At the r²SCAN level, lithium tungstate-IV (C2/c) shows a hole eff. mass (3° from ab-plane normal) of 2.6 m0, a hole band mass in a direction inclined at 3° to [100] of 4.3 m0 and a b-axis hole effective mass of 4.7 m0.
According to r²SCAN, SrAl3Ge (I4mm) has an ε_2 at 3 eV excluding the intraband (Drude) term of 20 and an ε_2 at 5 eV excluding the intraband (Drude) term of 5.1.
At the r²SCAN level, BaSrSn (F-43m) shows a cell volume per atom of 46.5 Å³/atom.
At the r²SCAN level, the (110) surface of ScInMnSe3 (Cmcm) (7.4 Å film) (remark: not the ground state; doubtful: it includes the strain energy of another functional's geometry) shows a surface energy γ of 0.41 J/m2.
According to r²SCAN, NiPS (P2_1/c) has an electric field gradient V_zz at S of 9.53 ×10²¹ V/m², a η_Q(S) of 0.56, a magnitude of C_Q(S) of 16.0 MHz and a highest-frequency S NQR line of 8.41 MHz.
According to r²SCAN with HSE06 band edges, an Ag dopant on an Al site in aluminum nitride (AlN) (under the most favorable growth conditions for the defect) has a formation energy in the 0 charge state with the Fermi level at the valence band maximum of 6.14 eV, a formation energy in the -1 charge state with the Fermi level at the valence band maximum of 8.11 eV and a formation energy in the -2 charge state with the Fermi level at the valence band maximum of 10.88 eV.
At the r²SCAN+rVV10 level, CuAuTe2 (C2/m) shows a CIELAB lightness of 79, a colour parameter a* of -2, a b* value of 12 and a C* value in CIELAB color space of 12.
According to r²SCAN, Zr2Mn2Sn (Cmmm) has a modulus of the Mn atomic spin moment with SO coupling of 3.46 Bohr magnetons.